DFT results

Compound	Space group	Method	Remark	Result
CuNb₁₆Ti	P3̄1m	r2SCAN	the magnetic order is undecided	total magnetic moment per formula unit 1.14 μB
HfZn	R3̄m	r2SCAN	-	total spin moment 0.15 μB per formula unit
As₂Mg₃NiO₉	C2/m	PBE+U	-	total magnetic moment per formula unit 0.00 μB
KFe(CO3)2	R-3	r2SCAN	-	magnetic moment 0.00 μB/formula unit
Au₂S	Pn3̄m	r²SCAN+rVV10	-	magnetic moment 0.00 μB per formula unit
CeGeO4	I41/a	r²SCAN+U	-	net moment per formula unit 0.00 μB
O₁₁Ru₂Ti₃	P1̄	r2SCAN	-	net magnetic moment 0.00 μB/formula unit
Fe₃Ir₁₂Mo	P4/mmm	r2SCAN	-	net magnetic moment per formula unit 0.00 μB
BCMo₂	Cmcm	r2SCAN	-	total magnetic moment per formula unit 0.00 μB
MoN₃Y₂	P2₁/m	r2SCAN	-	total spin moment 0.00 μB/formula unit
OsSiTi	Ima2	r2SCAN	-	net moment 0.00 μB per formula unit
WSb2O6	P21/c	r²SCAN+rVV10	-	magnetic moment per formula unit 0.00 μB
AlBMgO₄	P2₁	r2SCAN	-	magnetic moment per formula unit 0.00 μB
Br₁₀HfI₂Ti₃	Cm	HSE06+D3(BJ)	doubtful; another spin order may be lower	total magnetic moment 2.00 μB per formula unit
Al₂Co₃Si	P4/mmm	HSE06	-	magnetic moment 1.90 μB/formula unit
CrSe₆Ti₅	P3̄1m	r2SCAN	doubtful: it relaxed to a cell whose proportions differ from the given one's by over 8%; another spin order may be lower	total spin moment 0.87 μB per formula unit